DFT results

At the r2SCAN level, orthorhombic Ru$_{5}$V$_{3}$ in Pbam shows a plasma frequency of 3.44 eV, a Fermi-surface rms average of v$_{F}$ of 4.17 ×10⁵ m/s, a ρ·λ of 18.7 ×10⁻¹⁶ Ω m², a smallest principal plasma frequency of 3.06 eV, a maximum Drude plasma frequency of 3.65 eV and a ρλ along the most favorable axis of 15.7 ×10⁻¹⁶ Ω m².
At the r2SCAN level, triclinic Nb$_{10}$Ba$_{9}$O$_{30}$ in P-1 shows a single-crystal elastic constant C45 of 0.2 GPa, a single-crystal elastic constant C46 of 0.1 GPa and a single-crystal elastic constant C56 of -0.1 GPa.
At the r2SCAN+rVV10 level, a hexagonal chromium aluminum carbide (10-10)/cubic aluminum arsenide (110) stack (remark: this method failed a lab check: work of separation) shows an ideal work of separation (W$_{sep}$) of 1.01 J m⁻².
At the r2SCAN+rVV10 level, monoclinic C$_{7}$H$_{7}$MnN$_{7}$O in Cc shows an E$_{f}$ of -0.03 eV per atom.
According to r2SCANh, monoclinic Al$_{24}$Ga$_{7}$ScN$_{32}$ in Cm has a calculated E$_{g}$^SOC of 5.00 eV, a crystallographic density D$_{x}$ of 3.96 g cm⁻³ and an energy above the lowest-energy combination of other phases of 24 meV/atom.
At the HSE06 level, trigonal ZnBAsO$_{5}$ in P3$_{1}$21 shows a calculated E$_{gap}$ of 3.77 eV.
According to HSE06, orthorhombic TaCuRb$_{2}$Te$_{4}$ in Fddd has a calculated lowest direct bandgap of 2.11 eV.
At the r2SCAN level, hexagonal TiHfB$_{4}$ in P6/mmm shows a temperature coefficient of resistance (TCR) at 300 K of 0.53 % per K, a specific electrical resistance at 77 K of 0.31 uOhm cm, an electrical resistivity ρ at 300 K of a 8 nm wire oriented along the most favourable of the three axes of 26 uOhm cm, an electronic mean free path λ at T = 300 K weighted by contribution to the current of 40 nm, a transport relaxation time τ$_{tr}$ (Drude model, 300 K) of 48 fs and an electronic heat conductivity λ$_{e}$ at 300 K by the Wiedemann–Franz–Lorenz law of 120 W/(m K).